Simulation summary

r2SCAN run on Co2TiIn [P4/mmm] finished: energy above hull = 40 meV/atom, cohesive energy = 4.36 eV/atom, states at Fermi level = 0.49 per eV per atom, unenhanced Sommerfeld coefficient = 4.68 mJ/(mol K²), density = 8.18 g/cm³